## Mg$_4$Ir$_4$Ga$_2$SiGe (I4mm)
HSE results
unit cell volume: 410.5 Å³
number of formula units Z: 2

## Zn2Hg3SeTe4 (Imm2)
PET-MAD-S 1.6 (machine-learned potential) results
unit cell volume: 628.5 Å³
number of atoms in the cell: 20
volume per atom: 31.42 Å³

## hexagonal close-packed elemental ruthenium
LDA results
volume of the conventional unit cell (2 atoms): 26.23 Å³

## Eu$_2$Ir$_5$P$_2$ (R-3m)
r²SCAN results
conventional cell volume (hexagonal axes): 919.1 Å³
number of formula units Z: 6

## Cd$_{16}$Ge$_{16}$AsN$_{31}$ (P1)
r²SCANh results
cell volume V: 851.2 Å³
number of formula units Z: 1

## Ir$_4$SnPb$_3$ (Imm2)
BEEF-vdW results
unit cell volume (16 atoms): 346.6 Å³
volume per atom: 21.66 Å³

## LaZr2Si (P42/n)
r²SCAN results
conventional cell volume: 760.0 Å³
number of atoms in the cell: 32

## hexagonal vanadium disilicide
GGA-PBEsol results
unit cell volume: 112.1 Å³
number of atoms in the cell: 9
volume per atom: 12.46 Å³

## TaSiN$_3$ (P2$_1$/c)
r²SCAN results
volume of the conventional unit cell: 940.8 Å³
number of atoms in the cell: 80
volume per atom: 11.76 Å³

## CoBe (Pm-3m)
GGA-PBEsol results
cell volume V: 16.90 Å³
number of atoms in the cell: 2
volume per atom: 8.450 Å³

## CaRh$_2$P$_2$ (P-3m1)
r²SCAN results
unit cell volume (5 atoms): 87.90 Å³

## Rh$_5$TlAl$_4$ (P4/mmm)
HSE03 results
unit cell volume (10 atoms): 140.4 Å³

## Rb2SiS3 (C2/m)
r²SCAN+rVV10 results
volume of the conventional unit cell (24 atoms): 696.5 Å³
volume per atom: 29.02 Å³

## Au$_3$BiTe$_4$ (C2/m)
HISS results
volume of the unit cell (16 atoms): 443.2 Å³

## W$_2$Al$_4$Si (C2/m)
r²SCAN results
unit cell volume (Z = 4): 406.6 Å³

## Sn$_5$Ge$_3$Si$_2$ (Cm)
GGA-PBEsol results
cell volume: 557.1 Å³
number of formula units Z: 2
volume per atom: 27.86 Å³

## KCr$_2$Te$_4$ (Pmmn)
r²SCAN+rVV10 results
unit-cell volume (Z = 4): 880.3 Å³

## antiperovskite rubidium auride oxide (Pm-3m)
r²SCAN+rVV10 results
cell volume V: 161.9 Å³
number of atoms in the cell: 5
volume per atom: 32.38 Å³

## MgHg$_4$Te$_5$ (Cmc2$_1$)
r²SCAN+rVV10 results
volume of the conventional unit cell (40 atoms): 1379 Å³

## Cd$_2$Sn$_2$ZnSe$_5$ (R3m)
r²SCAN results
unit cell volume (hexagonal axes, Z = 3): 712.0 Å³

## Zn4SeS3 (P-43m)
Stillinger-Weber (force field) results
volume of the unit cell: 166.5 Å³
number of atoms in the cell: 8
volume per atom: 20.81 Å³

## LuCo$_3$CuC (P6/mmm)
r²SCAN results
unit cell volume (12 atoms): 140.1 Å³

## CuVS2 (P63/mmc)
r²SCAN results
unit cell volume (Z = 2): 131.4 Å³

## MgZrAuZn (F-43m)
PET-OMat-S (machine-learned potential) results
unit-cell volume (16 atoms): 295.0 Å³
volume per atom: 18.43 Å³

## T2-MgAl2C2 (P-3m1)
r²SCAN+rVV10 results
unit-cell volume (5 atoms): 56.75 Å³
volume per atom: 11.35 Å³

## Y3RhZn2 (P4/mmm)
r²SCAN+D3(BJ)-ATM results
unit-cell volume (6 atoms): 128.6 Å³

## half-Heusler lithium zinc arsenide
r²SCAN results
unit cell volume (Z = 4): 206.0 Å³
volume per atom: 17.17 Å³

## K3Y3PaS8 (R-3m)
r²SCAN+rVV10 results
unit cell volume (hexagonal axes): 1233 Å³
number of formula units Z: 3

## LaCuZnAl$_2$ (I-4m2)
r²SCAN+D4 results
unit cell volume (Z = 2): 193.1 Å³

## MnPd$_{10}$ (C2/m)
PET-OMat-S (machine-learned potential) results
conventional cell volume: 334.1 Å³
number of atoms in the cell: 22
volume per atom: 15.19 Å³

## Hf (Im-3m)
GGA-PBEsol results
unit cell volume: 42.62 Å³
number of atoms in the cell: 2

## NbTcCo (Imma)
r²SCAN results
unit-cell volume: 174.0 Å³
number of atoms in the cell: 12